Simulation summary

Crystal  Space group  Theory  Volume of the unit cell (Z = 2) [Å³]
IrSiP  Pmn2₁  PBEsol  89.94